{"compound": "MnRhSi", "space_group": "P-62m", "method": "r²SCAN", "magnetisation μ_0M [T]": 1.12, "DOS spin polarization at E_F [%]": -20}